Computed values

La2Si2O7 (P21/m) by r²SCAN → unit cell volume (22 atoms) 325.9 Å³
NaMgZn2GaO5 (No. 4) by r²SCAN → volume of the unit cell (Z = 4) 490.0 Å³, volume per atom 12.25 Å³
B7N3P3As (Imm2) by GGA-PBEsol → cell volume (Z = 2) 258.2 Å³
Ca3Ag2Ge2 (No. 57) by r²SCAN → volume of the conventional unit cell 657.2 Å³, number of formula units Z 4, volume per atom 23.47 Å³
Sc6In3PN2 (No. 12) by r²SCAN → conventional cell volume (Z = 2) 447.7 Å³
SnTe2 (No. 164) by r²SCAN+D3(BJ) → conventional cell volume 92.02 Å³, number of atoms in the cell 3, volume per atom 30.67 Å³
CoIrGe (No. 62) by r²SCAN → cell volume V 157.7 Å³, number of formula units Z 4
FeVO(PO4) (No. 2) by r²SCAN+U → conventional cell volume (16 atoms) 181.8 Å³
In3GaN3As (No. 38) by revPBE+D3(BJ) → volume of the unit cell (Z = 2) 276.8 Å³
BaCaNb2O6 (No. 38) by revPBE → cell volume 275.8 Å³, number of atoms in the cell 20
Co3NiSi8 (No. 47) by GFN1-xTB (tight binding) → conventional cell volume (12 atoms) 166.7 Å³
Sc4Mg4B6O5 (No. 166) by GGA-PBE → unit cell volume (hexagonal axes, 57 atoms) 574.0 Å³, volume per atom 10.07 Å³